DFT results

Formula & Space group & Method & Result \\
\hline
MnPdCo3Ni3 & Amm2 & PET-OMat-S (machine-learned potential) & cell volume V 187.2 Å³; number of formula units Z 2 \\
La2MnCoSi6 & Amm2 & r²SCAN+SOC & cell volume V 341.6 Å³; number of atoms in the cell 20 \\
GaAl4P5 & Imm2 & PET-OMat-S+D3(BJ) (machine-learned potential) & cell volume V 404.8 Å³; number of formula units Z 2 \\
WTiV2O8 & Pm & PET-OMat-S (machine-learned potential) & cell volume V 132.7 Å³; number of formula units Z 1 \\
ordered Ti0.25Zr0.75S0.5Se1.5 & Pm & PBE+D3(BJ) & cell volume V 274.2 Å³; number of atoms in the cell 12; volume per atom 22.85 Å³ \\
hafnium silicon selenide & P4/nmm & PBE & cell volume V 116.5 Å³; number of atoms in the cell 6; volume per atom 19.42 Å³ \\
TiW2MoSe4Te3S & Pm & PBE+D3(BJ) & cell volume V (12 atoms) 256.7 Å³ \\
α-germanium selenide & - & r²SCAN+rVV10 & cell volume V (Z = 4) 189.2 Å³ \\
LiHgPS4 & I-4 & r2SCAN & cell volume V (Z = 2) 331.0 Å³; volume per atom 23.64 Å³ \\
In2NAs & P3m1 & PET-OMat-S (machine-learned potential) & cell volume V (12 atoms) 267.5 Å³ \\
TaPt8 & I4/mmm & GFN1-xTB (tight binding) & cell volume V (18 atoms) 298.8 Å³ \\
FeIr6Pt & P4/mmm & MACE-MPA-0 (machine-learned potential) & cell volume V 114.7 Å³; number of atoms in the cell 8 \\
Mg11Au4In9 & Cmmm & r2SCAN & cell volume V 1020 Å³; number of formula units Z 2 \\
KCaI3 & Cmcm & r²SCAN+rVV10 & cell volume V (20 atoms) 786.6 Å³ \\
K2Pb3P & R-3m & LDA & cell volume V (hexagonal axes) 531.7 Å³; number of formula units Z 3 \\
ordered Hf0.5Ti0.5O2 & P21/m & PBEsol & cell volume V (12 atoms) 127.0 Å³ \\